DFT results

tellurium-I | GGA-PBE | cell volume 103.9 Å³ | number of atoms in the cell 3
tetragonal BaAcO2I (space group I4mm) | BEEF-vdW | cell volume 284.7 Å³ | number of formula units Z 2
NaCa2YO4 (space group I-42m) | r2SCAN meta-GGA | cell volume (64 atoms) 878.1 Å³
Cs2FeAsI (space group Ima2) | PET-OMat-S (machine-learned potential) (remark: doubtful: it relaxed to a cell whose proportions differ from the given one's by over 8%) | cell volume (Z = 4) 854.1 Å³ | volume per atom 42.70 Å³
monoclinic Rb3Sc8S12 (space group C2/m) | r2SCAN+rVV10 | cell volume 982.1 Å³ | number of atoms in the cell 46
monoclinic ZrVSe4 (space group Pc) | GGA-PBEsol | cell volume 254.5 Å³ | number of formula units Z 2
trigonal ZrTiSi2O8 (space group P3) | MACE-MPA-0 (machine-learned potential) | cell volume 239.3 Å³ | number of atoms in the cell 12
cubic Sc3TlB (space group Pm-3m) | DFT-LDA | cell volume 95.95 Å³ | number of atoms in the cell 5
In5ScN6 (space group P31m) | GFN1-xTB (tight binding) | cell volume 175.2 Å³ | number of atoms in the cell 12
cubic NaZn3GaSe5 (space group P213) | r2SCAN+rVV10 | cell volume 903.2 Å³ | number of formula units Z 4
cubic Li6PO5I (space group F-43m) | GGA-PBEsol | cell volume 590.8 Å³ | number of atoms in the cell 52
tetragonal La2O2Te (lanthanum oxytelluride) (space group I4/mmm) | HSE06 hybrid DFT | cell volume 222.7 Å³ | number of atoms in the cell 10 | volume per atom 22.27 Å³
tetragonal LaCdInGaAl4 (space group P4mm) | r2SCAN meta-GGA | cell volume (8 atoms) 175.0 Å³
GdSiS3 (space group R-3) | r2SCAN meta-GGA | cell volume (hexagonal axes, 30 atoms) 758.1 Å³
trigonal Mg5ZnSe3Te3 (space group P3m1) | HSE06 hybrid DFT | cell volume (Z = 1) 349.3 Å³ | volume per atom 29.11 Å³
Sc2CI2 (space group P-3m1) | HSE06+D3 | cell volume (Z = 1) 116.5 Å³
monoclinic Tl3Sr2UTe6 (space group C2/m) | r2SCAN+rVV10 | cell volume (24 atoms) 877.2 Å³
YAgSi (space group P63mc) | MS-PBEl | cell volume 123.1 Å³ | number of formula units Z 2 | volume per atom 20.51 Å³
orthorhombic Ta2Nb6Co (space group Immm) | GGA-PBEsol | cell volume 300.8 Å³ | number of formula units Z 2 | volume per atom 16.71 Å³
rhombohedral Li16Ta2N8O (space group R-3) | GGA-PBE | cell volume (hexagonal axes) 788.9 Å³ | number of atoms in the cell 81
RbCuO2 (space group Cmcm) | r2SCAN meta-GGA | cell volume 310.7 Å³ | number of formula units Z 4
hexagonal Th7Rh3 (space group P63mc) | r2SCAN meta-GGA | cell volume 545.8 Å³ | number of atoms in the cell 20 | volume per atom 27.29 Å³
Sn5W2S13 (space group P312) | HSE06+D3 | cell volume (40 atoms) 870.8 Å³
B2 ScAg (space group Pm-3m) | SCAN | cell volume 39.14 Å³ | number of formula units Z 1